{"formula": "CaSc2S4", "sg": "Pnma", "case": "H_{i} defect, in the growth regime where the defect forms most readily", "xc": "r²SCAN with HSE06 band edges", "defect formation energy of the +1 charge state for E_F at the valence band edge [eV]": 0.27, "defect formation energy of the -1 charge state for E_F at the valence band edge [eV]": 3.85}
{"formula": "Heusler Ru2TiSn", "sg": "Fm-3m", "case": "B on Sn's site, in the growth that favours it most", "xc": "r²SCAN with HSE06 band edges", "defect formation energy of the 0 charge state for E_F at the valence band edge [eV]": 1.90, "defect formation energy of the -1 charge state for E_F at the valence band edge [eV]": 1.90}
{"formula": "MgScGaO4", "sg": "Imma", "case": "V_{Mg} defect, in the growth regime where the defect forms most readily", "xc": "r²SCAN with HSE06 band edges", "remark": "further charges may be stable", "defect formation energy of the +2 charge state for E_F at the valence band edge [eV]": 3.25, "defect formation energy of the 0 charge state for E_F at the valence band edge [eV]": 4.43, "defect formation energy of the -1 charge state for E_F at the valence band edge [eV]": 5.12, "defect formation energy of the -2 charge state for E_F at the valence band edge [eV]": 7.11}
{"formula": "La3BeAlS7", "sg": "P63", "case": "Al_{Be} defect, in the growth regime where the defect forms most readily", "xc": "r²SCAN with HSE06 band edges", "defect formation energy of the +1 charge state for E_F at the valence band edge [eV]": -2.47, "defect formation energy of the 0 charge state for E_F at the valence band edge [eV]": 0.49}
{"formula": "MgZn7O8", "sg": "Cm", "case": "interstitial H, in the growth that favours it most", "xc": "r²SCAN with HSE06 band edges", "defect formation energy of the 0 charge state for E_F at the valence band edge [eV]": 1.95, "defect formation energy of the -1 charge state for E_F at the valence band edge [eV]": 5.46}
{"formula": "C11H16Cl3N5Pd", "sg": "P-1", "case": "S_{Cl} defect, 2i site at (0.05, 0.89, 0.79), in equilibrium with the host's decomposition products", "xc": "r²SCAN+rVV10 with HSE06 band edges", "defect formation energy of the 0 charge state for E_F at the valence band edge [eV]": 0.59, "defect formation energy of the -1 charge state for E_F at the valence band edge [eV]": 2.81}
{"formula": "SrZn2As2", "sg": "P-3m1", "case": "Zn_{Sr} defect, in the growth regime where the defect forms most readily", "xc": "r²SCAN with HSE06 band edges", "remark": "further charges may be stable", "defect formation energy of the 0 charge state for E_F at the valence band edge [eV]": 0.61, "defect formation energy of the -1 charge state for E_F at the valence band edge [eV]": 1.63, "defect formation energy of the -2 charge state for E_F at the valence band edge [eV]": 2.62}
{"formula": "double perovskite Sr2DyNbO6", "case": "Zr_{Dy} defect, in the growth regime where the defect forms most readily", "xc": "r²SCAN with HSE06 band edges", "remark": "further charges may be stable", "defect formation energy of the +1 charge state for E_F at the valence band edge [eV]": -4.15, "defect formation energy of the 0 charge state for E_F at the valence band edge [eV]": 0.19}
{"formula": "GeAsSe", "sg": "Pnna", "case": "V_{As} defect, in the growth regime where the defect forms most readily", "xc": "r²SCAN+rVV10 with HSE06 band edges", "defect formation energy of the +3 charge state for E_F at the valence band edge [eV]": 1.46, "defect formation energy of the +2 charge state for E_F at the valence band edge [eV]": 1.34, "defect formation energy of the +1 charge state for E_F at the valence band edge [eV]": 1.45, "defect formation energy of the 0 charge state for E_F at the valence band edge [eV]": 2.14, "defect formation energy of the -1 charge state for E_F at the valence band edge [eV]": 3.01, "defect formation energy of the -2 charge state for E_F at the valence band edge [eV]": 5.02}
{"formula": "WMoSe4", "sg": "Cmm2", "case": "V_{Se} defect, 4e site at (0, 0.12, 0.33), most favorable growth conditions for the defect", "xc": "r²SCAN+rVV10 with HSE06 band edges", "defect formation energy of the 0 charge state for E_F at the valence band edge [eV]": 1.97, "defect formation energy of the -1 charge state for E_F at the valence band edge [eV]": 2.90, "defect formation energy of the -2 charge state for E_F at the valence band edge [eV]": 4.50, "defect formation energy of the -3 charge state for E_F at the valence band edge [eV]": 6.67}
{"formula": "LaCuS2", "sg": "P21/c", "case": "V_{S} defect, 4e site at (0.42, 0.12, 0.72), most favorable growth conditions for the defect", "xc": "r²SCAN with HSE06 band edges", "remark": "further charges may be stable", "defect formation energy of the +2 charge state for E_F at the valence band edge [eV]": 0.47, "defect formation energy of the +1 charge state for E_F at the valence band edge [eV]": 1.70, "defect formation energy of the 0 charge state for E_F at the valence band edge [eV]": 2.81, "defect formation energy of the -1 charge state for E_F at the valence band edge [eV]": 4.65, "defect formation energy of the -2 charge state for E_F at the valence band edge [eV]": 6.64}
{"formula": "AsS", "sg": "Pbcn", "case": "Cl_{S} defect, defect on 8d at 0.13, 0.12, 0.45, under the growth conditions where it forms most easily", "xc": "r²SCAN+rVV10 with HSE06 band edges", "remark": "further charges may be stable", "defect formation energy of the +1 charge state for E_F at the valence band edge [eV]": 0.07, "defect formation energy of the 0 charge state for E_F at the valence band edge [eV]": 1.00, "defect formation energy of the -1 charge state for E_F at the valence band edge [eV]": 1.87}
{"formula": "ZnMoTeO6", "sg": "P21212", "case": "Mo on Te's site, in the growth that favours it most", "xc": "r²SCAN+rVV10 with HSE06 band edges", "remark": "further charges may be stable", "defect formation energy of the +2 charge state for E_F at the valence band edge [eV]": -2.42, "defect formation energy of the 0 charge state for E_F at the valence band edge [eV]": 2.29, "defect formation energy of the -1 charge state for E_F at the valence band edge [eV]": 5.45}
{"formula": "Ca3ZrSi2O9", "sg": "P21/c", "case": "Ho on Ca's site, site 4e at 0.12 0.17 0.09, in the growth that favours it most", "xc": "r²SCAN with HSE06 band edges", "remark": "further charges may be stable", "defect formation energy of the +1 charge state for E_F at the valence band edge [eV]": -4.13, "defect formation energy of the 0 charge state for E_F at the valence band edge [eV]": 0.77, "defect formation energy of the -1 charge state for E_F at the valence band edge [eV]": 7.71}
{"formula": "BiRhSe", "sg": "P213", "case": "V_{Bi} defect, in the growth regime where the defect forms most readily", "xc": "r²SCAN with HSE06 band edges", "defect formation energy of the +3 charge state for E_F at the valence band edge [eV]": 2.56, "defect formation energy of the +2 charge state for E_F at the valence band edge [eV]": 2.10, "defect formation energy of the +1 charge state for E_F at the valence band edge [eV]": 2.15, "defect formation energy of the 0 charge state for E_F at the valence band edge [eV]": 2.61}
{"formula": "HgCd2Se3", "sg": "Cc", "case": "V_{Hg} defect, in the growth regime where the defect forms most readily", "xc": "r²SCAN+rVV10 with HSE06 band edges", "remark": "further charges may be stable", "defect formation energy of the +2 charge state for E_F at the valence band edge [eV]": 1.46, "defect formation energy of the 0 charge state for E_F at the valence band edge [eV]": 2.01, "defect formation energy of the -2 charge state for E_F at the valence band edge [eV]": 2.76}